Simulation summary

PET-OMat-S (machine-learned potential) predicts that Al3AuLa (I4mm) has a unit-cell volume of 210.5 Å³, a number of formula units Z of 2 and a volume per atom of 21.05 Å³. DFT-r2SCAN predicts that PbO2 (I4/m) has a conventional cell volume of 424.3 Å³, a number of formula units Z of 8 and a volume per atom of 17.68 Å³. PET-OMat-S (machine-learned potential) gives SnAg2H6 (Fm-3m) a volume of the conventional unit cell of 403.6 Å³ and a number of atoms in the cell of 36. HSE06+D3 predicts that rock-salt BaO (Fm-3m) has a cell volume V of 163.0 Å³, a number of atoms in the cell of 8 and a volume per atom of 20.37 Å³.